Computed values

r2SCAN run on Ba₆Zn₂Al (space group Immm, No. 71) finished: cell volume (36 atoms) = 1588 Å³
HSE06 run on Ba₃Pb₃TiNb₄O₁₈ (space group R3m, No. 160) finished: cell volume (hexagonal axes, Z = 3) = 1186 Å³